According to HSE06, Fe₃Co₃NiPt (C2/m) (remark: doubtful: it relaxed to a cell whose proportions differ from the given one's by over 8%) has a conventional cell volume of 202.7 Å³ and a number of formula units Z of 2.
According to r²SCAN, Pb2AlTaO6 (Fm-3m) has a unit cell volume (40 atoms) of 483.2 Å³.
At the LDA level, NbSTe (R3m) shows a cell volume (hexagonal axes) of 193.1 Å³ and a number of formula units Z of 3.
At the PET-MAD-S 1.6 (machine-learned potential) level, Na₂SnAs₂ (Ibam) shows a cell volume of 560.5 Å³, a number of formula units Z of 4 and a volume per atom of 28.03 Å³.
At the PET-OMAD-S (machine-learned potential) level, Ag₇Al (Pmmm) shows a unit-cell volume (Z = 1) of 131.6 Å³.
At the PBE level, diamond-cubic germanium shows a cell volume (8 atoms) of 191.8 Å³.
At the r²SCAN level, carbon dioxide (CO₂) (C2/m) shows a unit cell volume of 728.1 Å³ and a number of atoms in the cell of 72.
At the vdW-DF-cx level, Ta₃Pd (Cmmm) shows a volume of the conventional unit cell (8 atoms) of 134.8 Å³.
According to LDA, Sc₂Hf₂Zr₃NbN₈ (Cmmm) has a unit cell volume of 355.2 Å³ and a number of atoms in the cell of 32.
At the r²SCAN+rVV10 level, PbGa₂S₄ (I4) shows a unit cell volume (14 atoms) of 323.0 Å³ and a volume per atom of 23.07 Å³.
At the LDA level, GaAl₂N₃ (Cmc2₁) shows a volume of the conventional unit cell (Z = 4) of 256.0 Å³.
According to r²SCAN, ScAuSi (P6̄m2) has a volume of the conventional unit cell of 106.0 Å³ and a number of atoms in the cell of 6.
According to r²SCAN, AgAuInAlS2Se2 (C2) has a volume of the conventional unit cell (Z = 2) of 390.0 Å³.
At the HSE06 level, CaAl₂As₂O₇ (R32) shows a volume of the conventional unit cell (hexagonal axes, Z = 3) of 523.8 Å³.
According to PET-OMat-S (machine-learned potential), Mn4NiIn5 (P4/mmm) has a unit cell volume (10 atoms) of 171.1 Å³ and a volume per atom of 17.11 Å³.
At the r²SCAN level, NbSe₂Cl₂ (C2/m) shows a cell volume V (20 atoms) of 499.4 Å³ and a volume per atom of 24.97 Å³.
According to HSE06, Ba₂SrCl₆ (P6̄2m) has a conventional cell volume (Z = 1) of 252.4 Å³ and a volume per atom of 28.05 Å³.
At the r²SCAN level, RhPdGe₂ (P2₁/c) shows a unit cell volume of 498.9 Å³ and a number of atoms in the cell of 32.
According to r²SCAN+U, Ba₆Zn₂MnHfMo₂O₁₈ (Immm) has a cell volume V (Z = 2) of 801.0 Å³.
At the PBE level, Ti₃Nb₃Al₂C₄ (P3̄m1) shows a cell volume V (12 atoms) of 157.8 Å³.
According to r²SCAN, Sc₇BiP₅ (Cmcm) has a cell volume (Z = 4) of 1066 Å³.
According to r²SCAN, LaAgZn₂Al (Imm2) has a conventional cell volume (10 atoms) of 205.2 Å³.
At the PBEsol level, AgNa₄Cl₅ (Immm) shows a volume of the conventional unit cell (20 atoms) of 429.8 Å³.
At the PBE+D3(BJ) level, SbTaCl₈ (P2) shows a cell volume (10 atoms) of 288.7 Å³ and a volume per atom of 28.87 Å³.
According to PBE+D3, MgZn3S2Se2 (P3m1) has a volume of the unit cell (8 atoms) of 174.2 Å³.
According to MACE-MPA-0 (machine-learned potential), HfTiN₂ (P6̄m2) has a unit cell volume (4 atoms) of 42.46 Å³.
According to r²SCAN+rVV10, ThMn6Sn6 (Immm) has a cell volume V of 513.2 Å³ and a number of formula units Z of 2.
According to r²SCAN+rVV10, ZnInAsTe (Pmn2₁) has a unit cell volume (8 atoms) of 225.0 Å³ and a volume per atom of 28.13 Å³.
At the PBE level, Y2InN3 (I4/mmm) shows a volume of the conventional unit cell (Z = 2) of 171.0 Å³.
At the r²SCAN level, Li₁₄P₂O₃N₆ (P3̄) shows a cell volume V (Z = 1) of 219.0 Å³ and a volume per atom of 8.760 Å³.
At the PET-OMat-S (machine-learned potential) level, MoWNi (P3m1) shows a unit-cell volume of 43.73 Å³ and a number of formula units Z of 1.
At the MACE-MPA-0 (machine-learned potential) level, Pt₂Pd₂Ni₅ (C2/m) shows a volume of the conventional unit cell (18 atoms) of 235.8 Å³ and a volume per atom of 13.10 Å³.